First-principles data

| Compound | Space group | System | Functional | Sommerfeld coefficient γ [mJ/(mol K²)] |
|---|---|---|---|---|
| Hf$_{2}$IrCo$_{2}$ | - | slab cut parallel to the (100) plane, ca. 10 Å thick, in the ordered crystal's own setting | PBEsol+DMFT | 37.825 |
| trigonal Ta$_{2}$VSnSe$_{8}$ | P3m1 | -3% strain along the [11$\bar{2}$0] axis, no transverse cell relaxation | PBEsol+DMFT | 23.66 |
| rhombohedral TaWMoP$_{3}$ | R3 | - | PBEsol+DMFT | 7.182 |
| tetragonal Ti$_{8}$CoPd$_{3}$ | P4/mmm | - | PBEsol+DMFT | 28.06 |
| cubic MgZrCo$_{2}$ | Fm$\bar{3}$m | +3% (110) biaxial strain | PBEsol+DMFT | 4.300 |
| tetragonal Y$_{2}$TiInN | P4/mmm | - | PBEsol+DMFT | 43.730 |
| tetragonal CoNi$_{4}$ | I4/m | (110)-oriented surface, 7.8 Å thick film | PBEsol+DMFT | 130.75 |
| hexagonal TaW$_{4}$MoN$_{6}$ | P$\bar{6}$m2 | (11$\bar{2}$0)-plane biaxial strain: +3%, cell clamped out of plane | PBEsol+DMFT | 21.43 |
| γ-TiAl | P4/mmm | - | PBEsol+DMFT | 5.830 |
| orthorhombic Cu$_{2}$TaNb$_{3}$Sb$_{6}$ | Fmm2 | - | PBEsol+DMFT | 18.23 |
| cubic Ti$_{3}$Ga | Pm$\bar{3}$m | - | PBEsol+DMFT | 10.796 |
| NiSn | P63/mmc | - | PBEsol+DMFT | 2.958 |